First-principles data

GeO7SiY2 in No. 8 / SevenNet-l3i5 (machine-learned potential) / cell volume 307.5 Å³ / number of atoms in the cell 22
RhRuZnZr in No. 216 / r2SCAN-L / unit-cell volume 249.4 Å³ / number of atoms in the cell 16
Mo5Nb3 in No. 5 / PET-OMAD-S (machine-learned potential) / cell volume V (Z = 2) 256.9 Å³
Sc2Pt2Sn in Immm / r2SCAN / cell volume 194.3 Å³ / number of formula units Z 2
Co4AgCu in Amm2 / PET-OMat-S (machine-learned potential) / cell volume V (Z = 2) 146.5 Å³
AlB2N3 in No. 115 / PBEsol / cell volume V 87.00 Å³ / number of atoms in the cell 12
CsYHgSe3 in Cmcm / r2SCAN+D3 / unit cell volume (Z = 4) 744.5 Å³
kesterite Cu2O4SnZn / MACE-MPA-0 (machine-learned potential) / volume of the conventional unit cell 211.9 Å³ / number of atoms in the cell 16 / volume per atom 13.24 Å³
Si3Sn in No. 166 / r2SCANh / volume of the conventional unit cell (hexagonal axes) 561.4 Å³ / number of atoms in the cell 24
NiPtV in No. 44 / PBE / unit-cell volume 79.08 Å³ / number of atoms in the cell 6
CuHg2AlSe4 in I-4 / HSE06 / unit cell volume (16 atoms) 405.9 Å³
O5Os4 in No. 63 / PBEsol / volume of the conventional unit cell 431.0 Å³ / number of atoms in the cell 36